Calculated properties

tetragonal Ti2MnPt in P4/mmm was studied in r²SCAN, where its quadrupole coupling size (Mn) equals 8.92 MHz and its highest NQR line (Mn) equals 2.68 MHz. Within r²SCAN+rVV10, RbNpCl2F6 in Immm is found to have a quadrupole coupling size (Cl) of 112 MHz and a highest NQR line (Cl) of 56.2 MHz. monoclinic CaLaCo in C2/m was studied in r²SCAN+rVV10, where its quadrupole coupling size (La) equals 41.3 MHz, its highest NQR line (La) equals 8.47 MHz, its field gradient Vzz (Co) equals -4.56 ×10²¹ V/m², its field gradient's asymmetry (Co) equals 0.21, its quadrupole coupling size (Co) equals 46.3 MHz and its highest NQR line (Co) equals 9.88 MHz. Within r²SCAN, rhombohedral BaSrCa2In4 in R-3m is found to have a quadrupole coupling size (Sr) of 1.34 MHz, a highest NQR line (Sr) of 0.223 MHz, a field gradient Vzz (Ca) of 0.06 ×10²¹ V/m², a field gradient's asymmetry (Ca) of 0.00, a quadrupole coupling size (Ca) of 0.057 MHz and a highest NQR line (Ca) of 0.012 MHz. Within r²SCAN, Sr2Cu2CoO2S2 in I4/mmm is found to have a quadrupole coupling size (Cu) of 2.20 MHz, a highest NQR line (Cu) of 1.10 MHz, a field gradient Vzz (Co) of 2.81 ×10²¹ V/m², a field gradient's asymmetry (Co) of 0.59, a quadrupole coupling size (Co) of 28.5 MHz and a highest NQR line (Co) of 5.89 MHz. Within r²SCAN+rVV10, NaCa2BiCl8 in P2/m is found to have a quadrupole coupling size (Ca) of 0.832 MHz, a highest NQR line (Ca) of 0.177 MHz, a field gradient Vzz (Bi) of 14.2 ×10²¹ V/m², a field gradient's asymmetry (Bi) of 0.15, a quadrupole coupling size (Bi) of 145 MHz and a highest NQR line (Bi) of 24.1 MHz. Within r²SCAN+rVV10, RbSCN in Pnma is found to have a quadrupole coupling size (S) of 36.8 MHz and a highest NQR line (S) of 18.4 MHz. rhombohedral CsRbAuCl in R3m was studied in r²SCAN+rVV10, where its quadrupole coupling size (Rb) equals 1.81 MHz, its highest NQR line (Rb) equals 0.906 MHz, its field gradient Vzz (Cl) equals -0.194 ×10²¹ V/m², its field gradient's asymmetry (Cl) equals 0.00, its quadrupole coupling size (Cl) equals 0.384 MHz and its highest NQR line (Cl) equals 0.192 MHz. Within r²SCAN+rVV10, triclinic C18H26N2O14S2 in P-1 is found to have a quadrupole coupling size (S) of 4.45 MHz and a highest NQR line (S) of 2.32 MHz. Within r²SCAN, hexagonal Mg3PtAu2Ga3 in P-62m is found to have a quadrupole coupling size (Ga) of 14.3 MHz and a highest NQR line (Ga) of 7.59 MHz. Within r²SCAN+rVV10, orthorhombic K2CaHgSb2 in Ibam is found to have a quadrupole coupling size (Ca) of 1.25 MHz, a highest NQR line (Ca) of 0.244 MHz, a field gradient Vzz (Sb) of -27.3 ×10²¹ V/m², a field gradient's asymmetry (Sb) of 0.44, a quadrupole coupling size (Sb) of 359 MHz and a highest NQR line (Sb) of 104 MHz. Within r²SCAN+rVV10, orthorhombic C5H10ClNO in P212121 is found to have a quadrupole coupling size (N) of 2.84 MHz, a highest NQR line (N) of 2.17 MHz, a field gradient Vzz (Cl) of 6.16 ×10²¹ V/m², a field gradient's asymmetry (Cl) of 0.07, a quadrupole coupling size (Cl) of 12.2 MHz and a highest NQR line (Cl) of 6.09 MHz. Within r²SCAN, rhombohedral La2NF in R-3m is found to have a quadrupole coupling size (N) of 0.182 MHz, a highest NQR line (N) of 0.137 MHz and a field gradient Vzz (F) of -0.03 ×10²¹ V/m². orthorhombic Hf2Ni2Ga in Cmmm was studied in r²SCAN, where its quadrupole coupling size (Ni) equals 27.7 MHz, its highest NQR line (Ni) equals 13.9 MHz, its field gradient Vzz (Ga) equals -10.4 ×10²¹ V/m², its field gradient's asymmetry (Ga) equals 0.44, its quadrupole coupling size (Ga) equals 42.8 MHz and its highest NQR line (Ga) equals 22.1 MHz. Within r²SCAN, Sc2ZrN in Immm is found to have a quadrupole coupling size (Zr) of 66.5 MHz, a highest NQR line (Zr) of 19.9 MHz, a field gradient Vzz (N) of -1.56 ×10²¹ V/m², a field gradient's asymmetry (N) of 0.35, a quadrupole coupling size (N) of 0.769 MHz and a highest NQR line (N) of 0.644 MHz. Within r²SCAN+rVV10, monoclinic MnVS4 in C2/m is found to have a quadrupole coupling size (V) of 5.11 MHz and a highest NQR line (V) of 1.09 MHz.